Calculated properties

| compound | space group | theory | result |
|---|---|---|---|
| ordered Cd0.5Zn0.5O | P3m1 | PBE+D4 | unit cell volume (4 atoms) 57.03 Å³ |
| Y2InAs3 | P-6m2 | PBEsol | unit cell volume (6 atoms) 143.4 Å³ |